First-principles data

C₁₉H₁₀O₃ (P-1); r2SCAN+rVV10; formation energy from the elements: -0.1 eV atom⁻¹
bcc V(110) on half-Heusler LiAlGe(110); r2SCAN+rVV10 (remark: this method failed a lab check: work of separation); work of separation (WoS): 3.31 J/m2